Computed values

| formula | symmetry | method | minimum tantalum–tungsten bond distance d$_{min}$ [Å] | minimum tantalum–vanadium bond distance d$_{min}$ [Å] |
|---|---|---|---|---|
| Ta$_3$VW$_2$ | #123 | r2SCAN | 2.77 | 2.79 |